| Crystal | Symmetry | Method | Result |
|---|---|---|---|
| Os2Si3C | I-4m2, no. 119 | r2SCAN | volume of the unit cell 145.1 Å³; number of formula units Z 2; volume per atom 12.09 Å³ |
| Y2TcSi2 | C2/m | r2SCAN | volume of the unit cell 403.4 Å³; number of formula units Z 4 |
| ordered CdSnS1.5Te0.5 | Pmmm, no. 47 | PET-OMat-S (machine-learned potential) | volume of the unit cell 199.1 Å³; number of atoms in the cell 8 |
| NaLaSnSe4 | Pmc2_1, no. 26 | r2SCAN+rVV10 | volume of the unit cell 373.0 Å³; number of formula units Z 2; volume per atom 26.64 Å³ |
| LaInS2 | P6_3/mmc, no. 194 | r2SCAN | volume of the unit cell 232.7 Å³; number of formula units Z 2 |
| BiSb3Se2Te4 | Cm, no. 8 | rev-vdW-DF2 | volume of the unit cell 646.9 Å³; number of formula units Z 2 |
| Hf2GaO | Cm | HISS | volume of the unit cell 122.3 Å³; number of formula units Z 2 |
| Al3GaP2As2 | Pm | GFN1-xTB (tight binding) | volume of the unit cell 174.7 Å³; number of formula units Z 1 |
| LaAuGa2Al4 | P4/mmm, no. 123 | PBEsol | volume of the unit cell (8 atoms) 152.8 Å³ |
| HfNbTiN3 | P312 | BEEF-vdW | volume of the unit cell (12 atoms) 133.4 Å³ |
| AgSnBr3 | R3c | r2SCAN+rVV10 | volume of the unit cell (hexagonal axes, 30 atoms) 932.4 Å³ |
| strontium bromate | Fdd2, no. 43 | r2SCAN | volume of the unit cell 1169 Å³; number of formula units Z 8 |